Simulation summary

## BaPbSe2 (I41/amd), carriers: both
HSE06 with spin-orbit coupling where it matters results
effective mass of electrons: 0.32 m_0

## CaBiCoO5 (P21/c)
r2SCAN+U results
effective mass of electrons: 1.40 m_0

## Rb2TlNpF8 (I-4m2)
r2SCAN results
effective mass of electrons: 38.00 m_0

## Na4GaCl5 (C2/m)
PBEsol results
remark: doubtful
effective mass of electrons: 1.26 m_0

## Ba4As2Se (Fd-3m)
r2SCAN+rVV10 results
effective mass of electrons: 0.45 m_0

## PaVO4F (C2/m)
r2SCAN results
effective mass of electrons: 5.70 m_0

## Y3Ag3ZrSe8 (R-3m)
r2SCAN+rVV10 results
effective mass of electrons: 1.10 m_0

## AuScSnS3 (Cmcm)
r2SCAN results
effective mass of electrons: 0.41 m_0